We ran DFT (r2SCAN) on the Hf-Zr-Ti-In compound HfZrTiIn (space group P4/nmm) and found that its mean Bader basin volume V_Bader of Hf is 20.9 Å^3, its mean Bader basin volume V_Bader of Zr is 19.6 Å^3, its mean Bader basin volume V_Bader of Ti is 16.1 Å^3 and its mean Bader basin volume V_Bader of In is 27.2 Å^3.
When AgMnF6 (space group P-1) is calculated with hybrid DFT (HSE06), the calculated E_g is 2.4 eV.
When Lu2CBr2 (space group P-3m1) is calculated with r2SCAN+rVV10, the number of 5d electrons per lutetium atom in filled states is 1.9, the number of 4f electrons per lutetium atom in filled states is 14, the DOS-weighted average of E − E_VBM over occupied Lu 4f states is -3.57 eV, the number of 2p electrons per carbon atom in filled states is 3.5, the DOS-weighted average of E − E_VBM over occupied C 2p states is -0.91 eV and the number of 4p electrons per bromine atom in filled states is 5.3.
When Gd5V2O12 (space group C2) is calculated with r2SCAN+U and HSE06, the stiffness coefficient c46 is 8.1 GPa.